Computed values

Crystal  Space group  Method  Volume of the unit cell (Z = 4) [Å³]
Ru$_2$Tm$_3$Ge$_3$  Cmcm  DFT-PBEsol  602.9